Simulation summary

MACE-MPA-0+D3(BJ) (machine-learned potential) gives Bi4As2Se3 [P-3m1] a unit cell volume (9 atoms) of 249.1 Å³.

DFT-PBEsol gives IrMn₃ [P6₃/mmc] a unit-cell volume (Z = 2) of 90.18 Å³.

CHGNet 0.3.0+D3(BJ) (machine-learned potential) predicts that orthorhombic ZnGeN₂ has a cell volume of 182.4 Å³ and a number of atoms in the cell of 16.

MACE-MPA-0 (machine-learned potential) gives HfSnMg₂O₆ [R3] a unit cell volume (hexagonal axes, Z = 3) of 352.9 Å³ and a volume per atom of 11.76 Å³.

GFN1-xTB (tight binding) predicts that BAs [P6₃/mmc] has a volume of the unit cell (4 atoms) of 68.37 Å³.

SevenNet-0 (machine-learned potential) predicts that SmAsSe [P4/nmm] has a cell volume of 142.1 Å³ and a number of atoms in the cell of 6.

DFT-PBEsol predicts that Rh₂IrMg₆ [P3̄m1] has a volume of the conventional unit cell of 147.5 Å³ and a number of atoms in the cell of 9.

SevenNet-0 (machine-learned potential) gives Ti₂NbHfO₈ [Cmm2] a volume of the unit cell (24 atoms) of 279.3 Å³ and a volume per atom of 11.64 Å³.

rVV10 predicts that WReS₂Se₂ [Cm] has a volume of the conventional unit cell (12 atoms) of 238.3 Å³ and a volume per atom of 19.86 Å³.

DFT-PBE gives In₂GaP₃ [I4̄m2] a unit cell volume of 294.0 Å³, a number of formula units Z of 2 and a volume per atom of 24.50 Å³.

DFT-r2SCAN gives Ca4PdAu [C2/c] a unit-cell volume of 703.7 Å³ and a number of atoms in the cell of 24.

HSE12 predicts that MgScTa [P3m1] has a unit-cell volume of 63.18 Å³ and a number of atoms in the cell of 3.

DFT-PBEsol gives Sn₂Ta₂La [I4/mmm] a cell volume (10 atoms) of 232.9 Å³ and a volume per atom of 23.29 Å³.

DFT-r2SCAN gives Cs3Na9(BO3)4 [Cm] a unit-cell volume of 783.4 Å³, a number of formula units Z of 2 and a volume per atom of 13.99 Å³.

DFT-PBEsol predicts that NbSbP₂O₁₀ [P4mm] has a cell volume (Z = 1) of 164.1 Å³.

r2SCAN+D4 predicts that ZnBa [Pm3̄m] has a conventional cell volume of 66.82 Å³ and a number of formula units Z of 1.

DFT-HSE06 gives YBS₃ [Pna2₁] a unit cell volume (20 atoms) of 383.2 Å³.

DFT-r2SCAN predicts that ScB₂C₂ [I4/mcm] has a unit cell volume (20 atoms) of 181.9 Å³.

DFT-r2SCAN predicts that NbTa₂O₇F [Cmmm] has a cell volume of 265.3 Å³, a number of atoms in the cell of 22 and a volume per atom of 12.06 Å³.

MACE-MPA-0 (machine-learned potential) predicts that α-Li₃N has a unit cell volume of 43.74 Å³ and a number of formula units Z of 1.

SevenNet-0+D3(BJ) (machine-learned potential) gives AuLuH₂F₂ [R3m] (remark: doubtful: it relaxed to a cell whose proportions differ from the given one's by over 8%) a volume of the conventional unit cell (hexagonal axes) of 285.2 Å³, a number of formula units Z of 3 and a volume per atom of 15.84 Å³.

r2SCAN+rVV10 predicts that Tl₂Ag₃CsP₂ [R3̄m] has a cell volume (hexagonal axes) of 616.8 Å³, a number of formula units Z of 3 and a volume per atom of 25.70 Å³.

r2SCAN+rVV10 gives In3SbS4 [P21/m] a cell volume V of 423.7 Å³, a number of atoms in the cell of 16 and a volume per atom of 26.48 Å³.

PBE+D3 predicts that luzonite-type In3GaAs4 [P-43m] has a unit-cell volume of 219.6 Å³ and a number of atoms in the cell of 8.

DFT-PBEsol gives HgMgSeTe [R3m] a cell volume (hexagonal axes) of 365.7 Å³ and a number of formula units Z of 3.

DFT-HSE06 predicts that Nb5Si [Cmmm] has a conventional cell volume of 204.5 Å³, a number of atoms in the cell of 12 and a volume per atom of 17.04 Å³.

DFT-r2SCAN predicts that Ga₂Au₂Ag₅ [C2/m] has a conventional cell volume (18 atoms) of 320.8 Å³.

r2SCAN+U gives Mn₂I₃Cl [C2] a unit-cell volume of 477.1 Å³ and a number of formula units Z of 2.

DFT-PBEsol gives LiYTi2O6 [R3] a volume of the conventional unit cell (hexagonal axes) of 324.2 Å³, a number of formula units Z of 3 and a volume per atom of 10.81 Å³.

r2SCAN+rVV10 predicts that C₁₈H₈BrCl₂F₃N₄ [P1̄] has a cell volume V (Z = 2) of 864.0 Å³ and a volume per atom of 12.00 Å³.

r2SCAN+rVV10 gives K2In2Te3 [C2/m] a unit cell volume of 1043 Å³ and a number of formula units Z of 4.

DFT-HSE06 gives PdInNiSn2 [P3m1] a volume of the conventional unit cell (5 atoms) of 97.06 Å³ and a volume per atom of 19.41 Å³.